Nb on Sn's site in MgSnSb2 in I-42d was studied in DD-RSH-CAM, where its transition level below conduction band (+1/0) equals 0.98 eV.
Within r2SCAN, NiCu3 in Fm-3m is found to have a permittivity at 633 nm (ε1) of -11 and a permittivity at 633 nm (ε2) of 18.
TeSO4 in Cc was studied in r2SCAN, where its mean Bader charge (Te) equals 2.52 e, its mean Bader charge (S) equals 2.59 e and its mean Bader charge (O) equals -1.28 e.
Within r2SCAN, RbK3(O2)3 in R-3c is found to have a resistivity times mean free path along worst axis of 179 ×10⁻¹⁶ Ω m² and a spin polarisation of current of -100 %.
Within HSE06, Ba$_{3}$Sr$_{2}$N$_{2}$S$_{2}$ in Cm, no. 8 (remark: doubtful) is found to have a hole mass (harmonic mean over directions) of 2.574 m_e.
Zr$_{2}$PTe in R3m, no. 160 was studied in r2SCAN, where its volume equals 21.6 Å³/atom.
Within r2SCAN, La6Ag3N in P21/c is found to have a states at the Fermi level of 0.86 per eV per atom.
Within HSE06 + spin-orbit coupling, p-type transport in Ba$_{3}$Si$_{4}$ in P4$_{2}$/mnm, no. 136 is found to have a Seebeck coefficient at 900 K (doping 1e+18 per cm³) of -177 μV/K, a Seebeck coefficient at 900 K (doping 1e+19 per cm³) of -147 μV/K, a Seebeck coefficient at 900 K (doping 1e+20 per cm³) of 152 μV/K and a Seebeck coefficient at 900 K (doping 1e+21 per cm³) of 141 μV/K.
anatase TiO2 in I41/amd was studied in r2SCAN, where its mean linear thermal expansion at 300 K equals 6.1 ppm/K, its mean linear thermal expansion from 300 to 1000 K equals 7.5 ppm/K, its fully quasi harmonic thermal expansion at 300 K equals 6.4 ppm/K, its mean Gruneisen parameter at 300 K equals 1.27, its thermal pressure at 300 K equals 3.4 MPa/K and its zero point swelling equals 0.71 % of volume. In the lab, TiO2 (I41/amd) shows a linear thermal expansion coefficient of 10.2 10⁻⁶/K (anatase, polycrystal). In the lab, TiO2 (rutile, P42/mnm) shows a Grüneisen parameter of 1.657 (298 K, thermal, from Hill average bulk modulus, resonance).
Within r2SCAN, Ta$_{2}$BSb in P6$_{3}$/mmc, no. 194 is found to have an electrons per atom (filled shells, Ta 5d) of 4.0, a band centre from the Fermi level (filled shells, Ta 5d) of -3.07 eV, an electrons per atom (filled shells, B 2p) of 2.6, a band centre from the Fermi level (filled shells, B 2p) of -3.40 eV, an electrons per atom (filled shells, Sb 5s) of 1.5 and a band centre from the Fermi level (filled shells, Sb 5s) of -10.22 eV.
Hf$_{3}$Co$_{2}$Ir in Cmmm, no. 65 was studied in r2SCAN, where its field gradient Vzz (Co) equals -0.76 ×10²¹ V/m², its field gradient's asymmetry (Co) equals 0.17, its quadrupole coupling size (Co) equals 7.74 MHz and its highest NQR line (Co) equals 1.65 MHz.
Zn$_{4}$SiN$_{4}$ in P4$_{2}$/nmc, no. 137 was studied in r2SCAN, where its magnetic moment equals 0.00 μB/atom.
Within r²SCAN+U+rVV10, Mn2VBr6 in C2/m is found to have an electron mass (along b) of 0.66 m_e.
Within r²SCAN+rVV10, CsAg3ZrTe4 in P21/m is found to have a nearest neighbours (Zr–Te) of 2.69 Å, a nearest neighbours (Ag–Te) of 2.79 Å, a nearest neighbours (Ag–Ag) of 2.82 Å and a nearest neighbours (Cs–Te) of 3.87 Å.
SrPtIn$_{2}$ in Cmcm, no. 63 was studied in r2SCAN, where its electron phonon coupling lambda equals 0.33, its three lowest branches share of lambda equals 27 %, its superconducting temperature equals 0.00 K, its superconducting temperature anisotropic equals 0.00 K, its Sommerfeld coefficient with phonon enhancement equals 5.1 mJ/(K² mol of formula units) and its states of both spins at Fermi level equals 0.40 per eV per atom.
Ca$_{3}$Ni$_{2}$Sn$_{3}$ in Cmcm, no. 63 was studied in r2SCAN (remark: metallic, and in good metals electrons carry most of the heat), where its bulk over shear modulus equals 2.00, its longitudinal sound speed equals 4.34 km/s, its transverse sound speed equals 2.38 km/s, its mean sound speed equals 2.65 km/s, its Debye temperature equals 276 K and its minimum lattice thermal conductivity equals 0.62 W/(m K).
La3In3Al in C2/m was studied in r2SCAN, where its formation energy equals -0.62 eV/atom.
Within r2SCAN, a crystalline W$_{3}$Mo gate electrode on a-HfO$_{2}$, with 2 interfacial O atoms per nm² (remark: a learned potential made the glass) is found to have a work function of the parted electrode of 5.074 eV and a unrelaxed work of separation of 2.981 J/m².
Within r2SCAN, the (001) surface plane of Fe$_{2}$Al$_{3}$Si$_{3}$ in P2$_{1}$/c, no. 14 (terminated by 2 Si, with Si beneath and, on the other side, terminated by 2 Al, with Fe$_{2}$Si beneath) is found to have a mean surface energy of 1.77 J/m² and a mean tensile surface stress averaged over directions of 1.6 N/m.
Within r2SCAN, RbBi(SCN)$_{4}$ in P2$_{1}$2$_{1}$2, no. 18 is found to have a formation energy of -0.02 eV/atom.
CaCoTe$_{2}$O$_{8}$ in Cmmm, no. 65 was studied in r²SCAN+U, where its elastic constant (C44) equals 40.3 GPa, its elastic constant (C55) equals 111 GPa and its elastic constant (C66) equals 16.7 GPa.
Within r²SCAN+rVV10, Ca3Bi2 in P-3m1 (at 600 K) is found to have a lattice thermal conductivity (a) of 0.93 W/(m K), a lattice thermal conductivity (b) of 0.93 W/(m K) and a lattice thermal conductivity (c) of 1.1 W/(m K).
Within r2SCAN, Ir$_{2}$PdZn$_{4}$ in I4/mmm, no. 139 is found to have a lattice constant a of 5.955 Å, a lattice constant c of 5.923 Å, a density of 11.89 g/cm³ and a mean distance to the nearest neighbour of 2.574 Å.
Within r²SCAN + spin-orbit coupling, p-type transport in RhPSe in P2$_{1}$3, no. 198 (remark: The undoped crystal's own electrons and holes change the coefficient by 10 μV/K or more up to 10¹⁸ per cm³ at 900 K, and the second set's often at heavier doping and lower temperature too. Those values hang on the gap, and on giving electrons and holes the same relaxation time. r2SCAN usually makes a gap too narrow. HSE06 gives these bands a gap of 1.79 eV) is found to have a Seebeck coefficient at 600 K (doping 1e+18 per cm³) of 677 μV/K, a Seebeck coefficient at 600 K (doping 1e+19 per cm³) of 479 μV/K, a Seebeck coefficient at 600 K (doping 1e+20 per cm³) of 284 μV/K and a Seebeck coefficient at 600 K (doping 1e+21 per cm³) of 118 μV/K.
dizirconium silicide (Zr$_{2}$Si) in I4/mcm, no. 140 (constrained to the Zr$_{2}$Ge lattice) was studied in HISS, where its density of states within about 0.2 eV of the Fermi level equals 0.370 states/eV per atom.
Within r2SCAN, CePdAl3 in I4mm is found to have a magnetic moment of 0.00 μB/atom.
SiBON glass (38.8 at.% Si, 3.8 at.% B, 5.7 at.% O and 51.7 at.% N) was studied in r²SCAN+rVV10 (remark: a learned potential made the glass), where its density equals 2.970 g/cm³, its Young's modulus equals 237.713 GPa, its mean coordination of the cations equals 3.938, its mean bond length equals 1.716 Å and its formation energy equals -1.198 eV/atom.
Ca$_{4}$AsP$_{11}$ in P1, no. 1 (-2% isotropic strain within the (100) plane) was studied in MACE-MPA-0 (machine-learned potential), where its volume equals 22.2 Å³/atom.
Within r2SCAN, KSi$_{2}$P$_{3}$ in C2/c, no. 15 is found to have a distance to the next valence band of 0.00 eV.
Within HSE06, CsAuSe$_{3}$ in C2/c, no. 15 is found to have an electronic permittivity of 6.10, a refractive index of 2.47, a birefringence of 0.407, a reflectance below the gap of 0.179 and an electronic polarisability of 23.3 Å³ per formula unit.
TiSnS$_{4}$ in P2$_{1}$/c, no. 14 was studied in PBEsol, where its volume equals 18.9 Å³/atom.
Within r²SCAN+rVV10, K3AgPu2Se6 in C2/m is found to have a sizes of spin moments (with spin-orbit coupling, Pu) of 3.97 μB.